First-principles data

- cubic antiperovskite K3OBr: r2SCAN with spin–orbit coupling r2SCAN gap with the coupling 1.39 eV
- SiO2 in Cc, holes: HSE06 with spin–orbit coupling Seebeck coefficient at 600 K (doping 1e+18 per cm³) 799 μV/K, Seebeck coefficient at 600 K (doping 1e+19 per cm³) 601 μV/K, Seebeck coefficient at 600 K (doping 1e+20 per cm³) 402 μV/K, Seebeck coefficient at 600 K (doping 1e+21 per cm³) 205 μV/K